Calculated properties

Au2SnBr2F4 [Fmmm]
functional: r2SCAN+rVV10
total magnetization per formula unit: 0.00 μB

AgMnTiTe4 [Imma]
functional: GGA-PBEsol
total magnetization per formula unit: 0.00 μB

K2V3Te6 [C2/m]
functional: r2SCAN+rVV10
remark: the magnetic order is undecided
total magnetization per formula unit: 5.32 μB

NiRuP4 [P2/m]
functional: r²SCAN
total magnetization per formula unit: 0.28 μB

Sr2Cr2O5 [Pmmm]
functional: sX-LDA
remark: another spin order may be lower
total magnetization per formula unit: 6.00 μB

NdMn2Si2 [I4/mmm]
functional: r²SCAN
remark: 4f moments left out
total magnetization per formula unit: 0.00 μB

YCr9Si2 [I4_1/amd]
functional: GGA-PBE
total magnetization per formula unit: 0.00 μB

ScCu2Al [Fm-3m]
functional: r²SCAN
total magnetization per formula unit: 0.00 μB